First-principles data

Q: What does r2SCAN+D4 give for CaThI2Br4 (C2)?
A: The E_mix (ref. CaThI₆ and CaThBr₆, both C2/m) is -1.738 meV/atom.